Simulation summary

formula & symmetry & system & theory & remark & result \\
\hline
Cl9 Li2 Np1 Rb3 & #164 & - & r2SCAN+rVV10 & - & n-type DOS effective mass 6.9 mₑ; N$_c$ at 300 K 4.6e+20 cm⁻³; E(next same-spin CB) − E(lowest CB) 0.00 eV; energy distance to the bottom of the conduction band of opposite spin 0.50 eV; hole effective mass m$_h$* 11 mₑ; m$_h$* (DOS) 4.6 mₑ \\
KSrUBr6 & P-31c & - & r2SCAN+U & - & formation enthalpy -2.05 eV/atom \\
Cs2 Fe1 I4 & #11 & - & r2SCAN+U+rVV10 & - & energy above the hull (EAH) 0.0 meV per atom; D$_{calc}$ 4.32 g cm⁻³; DFT+SOC formation energy -1.220 eV/atom \\
In5 La4 S13 & #55 & - & r2SCAN meta-GGA & - & formation enthalpy -1.57 eV/atom \\
As2 Ga2 In5 P5 & #8 & Sn atom occupying a Ga lattice site (Sn$_{Ga}$) (next to 4 P), 1 out of 6 & r2SCAN meta-GGA & - & a-axis lattice constant 7.206 Å; lattice constant b 4.161 Å; unit cell dimension c 23.75 Å; mean distance between the dopant and its 4 nearest neighbours 2.643 Å; relative variation of the volume per atom 1.623 % \\
As1 F10 H1 Pb2 & #2 & - & HSE06 hybrid DFT & - & calculated direct band gap 6.23 eV; calculated band gap in the presence of spin-orbit coupling 6.03 eV; calculated direct band gap with SOC 6.03 eV \\
Zn2InOF5 & P21 & - & G₀W₀@r2SCAN & - & onset of fast impact ionization (II) by conduction electrons in one-shot GW 13.8 eV; G0W0 onset energy for rapid impact ionization by hot holes 13.4 eV; G0W0 electron lifetime at 15 eV above the CBM 6.89 fs; calculated E$_g$ (G0W0, as used in the ionization rates) 4.54 eV \\
ordered Ba$_{0.5}$Sr$_{0.5}$CuSF & #99 & electrons in the conduction band & r2SCAN + SOC & - & 300 K Seebeck coefficient when doped to 1e+18 carriers per cubic centimeter -477 μV K⁻¹; 300 K Seebeck coefficient when doped to 1e+19 carriers per cubic centimeter -283 μV K⁻¹; 300 K Seebeck coefficient when doped to 1e+20 carriers per cubic centimeter -115 μV K⁻¹; 300 K Seebeck coefficient when doped to 1e+21 carriers per cubic centimeter -21 μV K⁻¹ \\
AgAl2O3Br & Cm & on the lattice of AgAl2O3I & DFT (PBEsol) & - & lowest zone-centre optic mode frequency (negative when imaginary) 24.51 1/cm \\
Au9 Ca2 Sn1 & #166 & - & r2SCAN meta-GGA & - & average interband ε₂ between 800 and 2500 nm 54 \\
S3 Sc4 Si1 & #139 & - & r2SCAN meta-GGA & metallic, and in good metals electrons carry most of the heat & Pugh's ductility index (B/G) 1.46; longitudinal wave speed c$_L$ 7.37 km s⁻¹; speed of sound (transverse waves) 4.41 km s⁻¹; average sound speed v$_{avg}$ 4.88 km s⁻¹; characteristic Debye temperature Θ 550 K; κ$_{ph}$,min 1.3 W m⁻¹ K⁻¹ \\
Ag1 Ba3 Cu2 F3 S3 & #59 & - & r2SCAN meta-GGA & - & net spin moment 0.00 Bohr magnetons per atom \\